intermetallic Co4PdNi in #187; PBEsol+DMFT; γel 101.10 mJ/(mol K²)
intermetallic Co4Pt3Pd2Ni in #123; PBEsol+DMFT; γel 252.9 mJ/(mol K²)
intermetallic La2RuZn3 in #166; PBEsol+DMFT; γel 10.944 mJ/(mol K²)
niobium molybdenum oxide NbMoO5 in #129; PBEsol+DMFT; γel 9.723 mJ/(mol K²)
Ta3W2Mo in P4/mmm; PBEsol+DMFT; γel 10.902 mJ/(mol K²)
CaF2-type nickel disilicide (NiSi2), -2.25% (110) biaxial strain; PBEsol+DMFT; γel 2.115 mJ/(mol K²)
strontium ruthenium sulfide Sr2RuS4 in #139, under 4 GPa pressure; PBEsol+DMFT; γel 12.831 mJ/(mol K²)
BaRuPF in P4/nmm, +2% uniaxial strain along [100]; PBEsol+DMFT; γel 3.708 mJ/(mol K²)